Computed values

compound, symmetry, theory, B0 [GPa]
rhombohedral Y3Mg2VS8, #166, r2SCAN, 69